DFT results

Ca₃RuO₆ (space group P2₁/c) by DFT-HSE06 → electron mass in the lightest direction 1.4 m_e, electron mass in the heaviest direction 7.4 m_e, electron density of states mass 1.3 m_e, effective density of conduction states at 300 K 3.8e+19 per cm³, hole mass 4.0 m_e, hole mass in the lightest direction 2.0 m_e